Calculated properties

rhombohedral AgO₆SbSr₃ (space group R3̄c, no. 167), electron carriers by r²SCAN + SOC => thermoelectric power (TEP) at 600 K with doping of 1e+18 per cubic centimetre -462 μV K⁻¹, thermoelectric power (TEP) at 600 K with doping of 1e+19 per cubic centimetre -268 μV K⁻¹, thermoelectric power (TEP) at 600 K with doping of 1e+20 per cubic centimetre -103 μV K⁻¹
orthorhombic ordered Ba₁.₅Sr₀.₅Sn (space group Ibam, no. 72) by DFT (r2SCAN) => root-mean-square displacement of Ba along one axis at 298 K 0.160 Å, root-mean-square displacement of Sr along one axis at 298 K 0.127 Å, root-mean-square displacement of Sn along one axis at 298 K 0.132 Å
orthorhombic P₂ScY₂Zr (space group Immm, no. 71), +1.6% biaxial (001) strain at constant perpendicular cell length by DFT (r2SCAN) => density of states N(E) averaged over approximately EF ± 0.2 eV 1.098 states/eV per atom, E_strained − E_unstrained 6.753 meV/atom, ⟨σ∥⟩ (tension positive) 3.062 GPa
hexagonal IrLa₂Si₃ (space group P6/mmm, no. 191) by DFT (r2SCAN) => ρλ along the worst axis 34.2 ×10⁻¹⁶ Ω m²
Mg3GeZn3O7 (space group R3m) by DFT-PBEsol => hole effective mass (harmonic mean over directions) 2.527 m_e
trigonal ordered AgIn₀.₅Ga₀.₅O₂ (space group P3̄m1, no. 164) by DFT (r2SCAN) => cell parameter a 3.128 Å, lattice parameter c 12.58 Å, theoretical density 7.230 g cm⁻³, mean nearest-neighbour distance 2.078 Å
hexagonal CaGa₂ (space group P6₃/mmc, no. 194) by HSE06 + SOC => carrier concentration n = p in the undoped material at room temperature 3.6e+20 per cm³, carrier concentration n = p in the undoped material at 600 K 3.7e+20 per cm³, carrier concentration n = p in the undoped material at 900 K 4.1e+20 per cm³
Ba4Ge3S9Cl2 (space group P63) by r²SCAN+rVV10 => average electron effective mass 0.90 m_e